{"compound": "CdZr", "space_group": "P4/nmm, #129", "method": "SCAN+rVV10", "density of states within about 0.2 eV of the Fermi level [states/eV per atom]": 0.689, "mean Fermi velocity [10⁵ m/s]": 4.077}